DFT results

compound, symmetry, theory, result
W₂Nb₅TiC₄, Pm, AM05, volume of the unit cell (12 atoms) 158.1 Å³
cubic RbCdCl3, Pm-3m, MACE-MPA-0 (machine-learned potential), unit-cell volume (Z = 1) 148.4 Å³
Ni₃Mn₃Sc₅Mg, Imm2, DFT (PBEsol), unit-cell volume (24 atoms) 374.6 Å³
Y₄LiN₄, I4/mmm, r2SCAN meta-GGA, conventional cell volume (18 atoms) 272.9 Å³; volume per atom 15.16 Å³